First-principles data

Within DFT (r2SCAN), SrCa<sub>2</sub>Sc<sub>6</sub>O<sub>12</sub> (P-3, #147) is found to have a cell volume of 254.3 Å³, a number of atoms in the cell of 21 and a volume per atom of 12.11 Å³.